{"compound": "BaIn2Ga2", "space_group": "I4/mmm", "method": "GGA-PBEsol", "unit cell volume (Z = 2) [Å³]": 250.9, "volume per atom [Å³]": 25.09}
{"compound": "Au12HgSn6", "space_group": "R-3", "method": "r2SCAN+rVV10", "conventional cell volume (hexagonal axes, 57 atoms) [Å³]": 1236, "volume per atom [Å³]": 21.68}
{"compound": "ZnTe", "space_group": "P-3m1", "method": "r2SCAN+D3(BJ)", "cell volume V [Å³]": 112.6, "number of formula units Z": 2}
{"compound": "GdFe12C6", "space_group": "R-3m", "method": "PBE+U", "volume of the unit cell (hexagonal axes, Z = 3) [Å³]": 538.6, "volume per atom [Å³]": 9.450}